Formula  Symmetry  System  Method  Remark  Result  experimental value
Ca8Pd2Ag  Cm  -  r²SCAN  -  volume 32 Å³/atom  -
LaIrIn5  P4/mmm  -  r²SCAN  -  mean linear thermal expansion (1000 K) 13.1 ppm/K; mean linear thermal expansion (1300 K) 13.1 ppm/K  -
Mg2SBr2  R-3m  -  r2SCAN+rVV10  -  formation energy -1.7 eV/atom  -
MgMoF8  P21212  -  r2SCAN+rVV10  -  density 3.57 g/cm³; energy above competing phases 36 meV/atom; cohesive energy 4.51 eV/atom  -
CrF2  P21/c  -  r2SCAN+U shifted to the HSE06 gap  -  refractive index at 589 nm (nearly perpendicular to the ab plane) 1.58; refractive index at 589 nm (along b) 1.58; refractive index at 589 nm (at 10° from a) 1.59  refractive index = 1.511 (at 589 nm, middle principal value)
Cs3La2BiSe6  C2/m  -  r2SCAN+rVV10  -  hole mass (along b) 1.4 m_e; hole mass (at 4° from a) 1.5 m_e; hole mass (at 4° from the normal to the ab plane) 7.8 m_e  -
Ni2SiO4  Fd-3m  -1.5% biaxial strain in the (111) plane  r²SCAN  -  lowest optical phonon at the zone centre (negative if imaginary) 171.1 cm⁻¹  -
Na3FeO3  P21/c  -  HSE  -  calculated band gap 3.8 eV  -
CsCu2MoBr8  C2/m  -  r²SCAN  -  mean spins with what they induce (Cu) 0.61 μB; mean spins with what they induce (Mo) 2.22 μB  -
IrRh  R-3m  -  DFT-LDA  -  density of states within about 0.2 eV of the Fermi level 1.103 states/eV per atom; mean Fermi velocity 6.271 10⁵ m/s; Drude plasma energy (mean over directions) 9.986 eV; Drude plasma energy (in the basal plane) 10.12 eV; Drude plasma energy (along c) 9.711 eV; resistivity times mean free path, ρλ (mean over directions) 3.554 10⁻¹⁶ Ω m²  -
HfZrSiO6  P3m1  -  MACE-MPA-0 (machine-learned potential)  -  lowest optical phonon at the zone centre (negative if imaginary) -280.5 cm⁻¹  -
WMoTe2Se2  P3m1  -  r2SCAN+rVV10  -  bulk modulus 46 GPa  -
LaYRh2Ge4  Immm  -  r²SCAN  -  absorption of a small sphere in water (400 to 700 nm) 14 μm²/μm³; absorption of a small sphere in water (700 to 1350 nm) 6.7 μm²/μm³  -
TiCo6Si6  P6/mmm  -  r²SCAN  -  volume 11 Å³/atom  -
CsCd4Fe5S12  P1  -  r²SCAN  -  bulk modulus 32 GPa  -
BaCu3Ga2  Cmmm  spin-orbit: if heavy  r²SCAN  -  resistivity at 300 K of a square wire 8 nm wide in r2SCAN, with any correction for spin-orbit coupling 28.2 μΩ cm  -
Ca4LaO(BO3)3  Cm  -  optB88-vdW  -  formation energy -3.3 eV/atom  -
In2Ga3P4As  Cm  +1% [100] uniaxial strain  HSE  -  lattice constant a 13.43 Å; lattice constant b 3.994 Å; lattice constant c 9.853 Å; density 4.615 g/cm³; mean distance to the nearest neighbour 2.422 Å; shortest distance from Ga to its first shell of neighbours 2.362 Å  -
Zn4BeS5  I-4m2  (1 0 0) slab, Zn4BeS5-terminated, with Zn4BeS5 beneath, from the bulk band edges  HSE  -  surface electron affinity 3.0 eV  -
SiO2(001) [I-42d]/RbCaF3(100) stack  -  -  r2SCAN+rVV10  -  shortest distance across 1.61 Å  -
C8H8Br2  P21/c  -  r2SCAN+rVV10  -  shear modulus 6.9 GPa; Young's modulus 17.5 GPa; Poisson ratio 0.26; density 2.19 g/cm³; hydrostatic bulk modulus 12.2 GPa; universal anisotropy index 2.4  -
K3AuSe2  R-3c  p-type transport  r2SCAN + spin-orbit coupling  The holes are so heavy that they may hop rather than move in bands, which the calculation assumes  Seebeck coefficient at 900 K (doping 1e+18 per cm³) 800 μV/K; Seebeck coefficient at 900 K (doping 1e+19 per cm³) 602 μV/K; Seebeck coefficient at 900 K (doping 1e+20 per cm³) 403 μV/K; Seebeck coefficient at 900 K (doping 1e+21 per cm³) 202 μV/K  -
CsCuPaS4  P21/m  -  r2SCAN+rVV10  -  states at the Fermi level per eV per atom of its element (Cu 3d) 0.12; states at the Fermi level per eV per atom of its element (Pa 6d) 0.024; states at the Fermi level per eV per atom of its element (Pa 5f) 0.20; states at the Fermi level per eV per atom of its element (S 3p) 0.11  -
SrAg2Al2  I4/mmm  (100) surface, 8.7 Å film  HSE  doubtful: it includes the strain energy of another functional's geometry  surface energy 0.9 J/m2  -
Ca2GaAl3O8  Pm  -  an estimate of Ce³⁺'s light (r2SCAN+U ΔSCF and a learned potential's force constants, scaled to measurement)  -  estimated energy of Ce³⁺'s 5d-4f emission 2.99 eV  -
CuCo2O4  I41/amd  -  r2SCAN+U  -  quadrupole coupling size (Co) 13.9 MHz; highest NQR line (Co) 2.98 MHz; field gradient Vzz (O) -1.51 ×10²¹ V/m²; field gradient's asymmetry (O) 0.96; quadrupole coupling size (O) 0.932 MHz; highest NQR line (O) 0.248 MHz  -
C6H8GdNO9S  P-1  -  r2SCAN+rVV10  -  elastic constant (C44) 2.9 GPa; elastic constant (C55) 27.3 GPa; elastic constant (C66) 10.8 GPa; elastic constant (C14) 3.7 GPa; elastic constant (C15) 1.7 GPa; elastic constant (C16) -0.5 GPa  -
LaAgAu  P-6m2  -  r²SCAN  -  nearest neighbours (Ag–Au) 2.75 Å; nearest neighbours (La–Au) 3.33 Å  -
Cs2NiP2S6  P21/c  -  r2SCAN+rVV10  -  electron mass (at 4° from a) 16 m_e  -
HfZr2NiIr2Ga3  Amm2  -  r²SCAN  -  states at Fermi level with spin-orbit coupling 0.31 per eV per atom  -
AlSiS3  C2/m  -  optB86b-vdW  -  barrier to sliding 1.22 meV/Å²  -
Zr2V4Co3N3  C2/c  -  r²SCAN  -  nearest neighbours (V–N) 1.97 Å; nearest neighbours (Zr–N) 2.28 Å; nearest neighbours (Co–Co) 2.54 Å  -